Calculated properties

* ZrSnS3 [Pnma], electrons: r²SCAN + SOC (remark: The undoped crystal's own electrons and holes change the coefficient by 10 μV/K or more up to 10¹⁸ per cm³ at 900 K, and the second set's often at heavier doping and lower temperature too. Those values hang on the gap, and on giving electrons and holes the same relaxation time. r2SCAN usually makes a gap too narrow. HSE06 gives these bands a gap of 1.52 eV) Seebeck coefficient α for a doping density of 1e+18/cm³ at 900 K -654 μV/K, Seebeck coefficient α for a doping density of 1e+19/cm³ at 900 K -507 μV/K, Seebeck coefficient α for a doping density of 1e+20/cm³ at 900 K -310 μV/K, Seebeck coefficient α for a doping density of 1e+21/cm³ at 900 K -127 μV/K
* Sr2AuSb [Fm-3m], holes: r²SCAN + SOC (remark: The undoped crystal's own electrons and holes change the coefficient by 10 μV/K or more up to 10¹⁸ per cm³ at 600 K and up to 10¹⁹ at 900 K, and the second set's often at heavier doping and lower temperature too. Those values hang on the gap, and on giving electrons and holes the same relaxation time. r2SCAN usually makes a gap too narrow. HSE06 gives these bands a gap of 0.70 eV) Seebeck coefficient α for a doping density of 1e+18/cm³ at 900 K 155 μV/K, Seebeck coefficient α for a doping density of 1e+19/cm³ at 900 K 408 μV/K, Seebeck coefficient α for a doping density of 1e+20/cm³ at 900 K 268 μV/K, Seebeck coefficient α for a doping density of 1e+21/cm³ at 900 K 116 μV/K